| Formula | Space group | Case | Method | Remark | ΔH_f [eV per atom] |
|---|---|---|---|---|---|
| orthorhombic FrTl3Br4 | Cmmm, no. 65 | - | r²SCAN+rVV10 | - | -1.15 |
| trigonal Ru3P2 | P-3m1, no. 164 | - | r2SCAN | - | -0.56 |
| double perovskite Sr2GdRuO6 | - | - | r2SCAN | - | -2.68 |
| orthorhombic ordered Ta0.5Nb0.5N | Pmm2, no. 25 | Pmm2 ordering, 25% unlike pairs | SevenNet-0 (machine-learned potential) | - | -0.94 |
| monoclinic Hf2TiTe6 | C2/m, no. 12 | - | r²SCAN+rVV10 | doubtful: it includes the strain energy of another functional's geometry | -0.91 |
| cubic Cs2AgCrCl6 | - | - | r²SCAN+U+rVV10 | - | -1.69 |
| cubic ZrPd3B | Pm-3m, no. 221 | - | RPA@r²SCAN | - | -0.34 |
| Rb2AlGaS4 | Pm | 2 + 2 superlattice | r2SCAN | - | -1.35 |
| Ti3W5 | Im-3m | - | PET-MAD-S 1.6 (machine-learned potential) | - | -0.05 |
| YbAu | Pnma | - | r2SCAN | - | -0.95 |
| orthorhombic Cd3HgS2Te2 | Pmm2, no. 25 | - | PET-MAD-S 1.6 (machine-learned potential) | - | -0.55 |
| hexagonal MnNiSi | P-62m, no. 189 | - | r2SCAN | - | -0.52 |
| cubic YMgPtCu | F-43m, no. 216 | - | r2SCAN | - | -0.65 |
| SrLa2O4 | Cmcm | - | r2SCAN | - | -3.40 |
| tetragonal CaCu2GaAl | I-4m2, no. 119 | - | r2SCAN | - | -0.30 |
| rhombohedral AlCrV2O6 | R3, no. 146 | - | r²SCAN+U | - | -2.67 |
| orthorhombic ordered BaS0.25Se0.75 | Cmmm, no. 65 | - | PET-OMAD-S (machine-learned potential) | - | -2.05 |
| trigonal Bi5SbS4Te5 | P3m1, no. 156 | - | LDA | - | -0.28 |
| orthorhombic ScIrSeS2 | Pnma, no. 62 | - | HSE06+D3 | - | -1.24 |
| WPd6Ga | P4/mmm | - | r2SCAN | - | -0.23 |
| monoclinic Ni2Sc2Te5 | P21/m, no. 11 | - | r²SCAN+rVV10 | - | -0.82 |
| Ta4V2C3S3 | C2/c | - | r2SCAN | - | -0.85 |
| CaLaAuCu | F-43m | - | MACE-MPA-0 (machine-learned potential) | - | -0.47 |
| tetragonal SrAu6Ge4 | I-42m, no. 121 | - | r2SCAN | - | -0.14 |